Simulation summary

formula & symmetry & system & experiment & method & remark & result \\
\hline
BaRhSi2 & Cmcm & - & - & r2SCAN & - & volume-specific absorption cross-section σ$_{abs}$/V of a small sphere in H₂O (400–700 nm) 21 μm²/μm³; volume-specific absorption cross-section σ$_{abs}$/V of a small sphere in H₂O (700–1350 nm) 7.7 μm²/μm³ \\
Ba$_2$ZrS$_4$(001)/hexagonal CdS(11$\bar{2}$0) heterojunction & - & - & - & r²SCAN+rVV10 with HSE06 band edges & - & valence-band edge of Ba$_2$ZrS$_4$ above that of CdS -0.29 eV; conduction-band edge of Ba$_2$ZrS$_4$ above that of CdS -1.12 eV \\
BaHfAs$_2$ & P6$_3$/mmc, hexagonal & - & - & r²SCAN+rVV10 & - & DOS at E$_F$ with SOC 0.15 per eV per atom \\
VRhPt & C2/m, monoclinic & - & - & r2SCAN & - & first-neighbor distance r(V–Rh) 2.52 angstrom; first-neighbor distance r(V–Pt) 2.66 angstrom \\
alpha-vanadium(V) oxide & - & - & bulk modulus 50 GPa & r²SCAN+rVV10 & - & pressure coefficient of the band gap dE_g/dP -90.9 meV/GPa; calculated bandgap volume deformation potential α$_V$ 4.38 eV; calculated volume deformation potential of the minimum direct band gap 2.40 eV; K 48.2 GPa \\
Ru5Rh & R32 & (10-10) surface, 8.1 Å film & - & r2SCAN & - & electron work function 4.42 eV \\
ordered ScSe$_{0.5}$S$_{0.5}$(11$\bar{2}$0) surface & P6$_3$/mmc, hexagonal & 7.3-Å-thick slab & - & r2SCAN & - & surface energy per unit area 1.14 J/m2 \\
Hg$_2$CdS$_3$ & Cc, monoclinic & - & - & r²SCAN+rVV10 shifted to the HSE06 gap & - & long-wavelength refractive index 2.72; high-frequency dielectric constant 7.42; real part of the complex refractive index at 589 nm 2.72; double refraction at long wavelengths 0.008; Δn at 589 nm 0.012; direct absorption edge (α = 1 μm⁻¹) 0.97 eV \\
Th7Fe3 & P63mc & - & - & r2SCAN & - & bulk elastic modulus 60 GPa \\
Ba$_2$TiNbO$_6$ & Fm$\bar{3}$m, cubic & - & - & r²SCAN+U & - & magnetization M 0.06 Bohr magnetons per atom \\
AuCuIn$_2$ & P$\bar{6}$m2, hexagonal & - & - & HSE06 & - & volume 19.7 Å³/atom \\
BaLaAu2Zn2 & P-3m1 & - & - & r2SCAN & - & stiffness coefficient c$_{11}$ 95.4 GPa; stiffness coefficient c$_{12}$ 57.2 GPa; stiffness coefficient c$_{13}$ 39.9 GPa; stiffness coefficient c$_{33}$ 63.0 GPa; stiffness coefficient c$_{44}$ 13.7 GPa; stiffness coefficient c$_{14}$ 1.4 GPa \\
Ge$_4$As$_2$Te$_7$(0001)/SnSb$_2$Te$_4$(0001) & - & - & - & r²SCAN+rVV10 & - & work of separation per unit area 0.39 J/m2; shortest nearest-neighbour distance across the interface 3.61 angstrom \\
Cs$_2$Ca$_3$F$_8$ & C2/m, monoclinic & - & - & r2SCAN & - & valence-band separation E$_{v1}$ − E$_{v2}$ 0.01 eV \\
amorphous As$_{40}$Ge$_{30}$Se$_{30}$ & - & - & - & r²SCAN+rVV10 & a learned potential made the glass; this method failed its lab check; its conductivities tend to be low & AF thermal conductivity at 100 K 0.163 W/m-K; AF thermal conductivity at 150 K 0.176 W/m-K; AF thermal conductivity at 200 K 0.181 W/m-K; AF thermal conductivity at 250 K 0.184 W/m-K; AF thermal conductivity at 400 K 0.187 W/m-K; AF thermal conductivity at 500 K 0.188 W/m-K \\
BiMgS2Br & C2/m & - & - & r²SCAN shifted to the HSE06 gap+SOC & - & long-wavelength refractive index 2.65; high-frequency dielectric constant 7.01; real part of the complex refractive index at 589 nm 2.95; double refraction at long wavelengths 0.277; Δn at 589 nm 0.457; direct absorption edge (α = 1 μm⁻¹) 2.57 eV \\